Calculated properties

- LaB2C2 (P4/mbm): r²SCAN reflectivity (450 nm) 24 %, reflectivity (550 nm) 22 %, reflectivity (633 nm) 27 %, reflectivity (650 nm) 25 %
- cubic HfPdCuZn (F$\bar{4}$3m, no. 216): r²SCAN reflectivity (450 nm) 35 %, reflectivity (550 nm) 36 %, reflectivity (633 nm) 59 %, reflectivity (650 nm) 61 %
- monoclinic Sc$_{6}$SnGe$_{2}$Te$_{3}$ (C2/m, no. 12): r²SCAN reflectivity (450 nm) 41 %, reflectivity (550 nm) 39 %, reflectivity (633 nm) 43 %, reflectivity (650 nm) 44 %
- SrPd2SnAs (P4/nmm): r²SCAN reflectivity (450 nm) 37 %, reflectivity (550 nm) 54 %, reflectivity (633 nm) 62 %, reflectivity (650 nm) 64 %
- tetragonal YHfGe (I4/mmm, no. 139): r²SCAN reflectivity (450 nm) 41 %, reflectivity (550 nm) 46 %, reflectivity (633 nm) 46 %, reflectivity (650 nm) 47 %
- orthorhombic SrPdO$_{2}$ (Cmme, no. 67): r²SCAN reflectivity (450 nm) 19 %, reflectivity (550 nm) 16 %, reflectivity (633 nm) 21 %, reflectivity (650 nm) 23 %
- rhombohedral Y$_{2}$Pt$_{3}$Ge (R$\bar{3}$m, no. 166): r²SCAN reflectivity (450 nm) 51 %, reflectivity (550 nm) 55 %, reflectivity (633 nm) 59 %, reflectivity (650 nm) 60 %
- tetragonal Rh$_{2}$CrSn (P4/mmm, no. 123): r²SCAN reflectivity (450 nm) 49 %, reflectivity (550 nm) 54 %, reflectivity (633 nm) 57 %, reflectivity (650 nm) 57 %